crystal; space group; functional; DOS(EF) [per eV per atom]
In4Ga5Sn; P4/nmm; r2SCAN; 0.42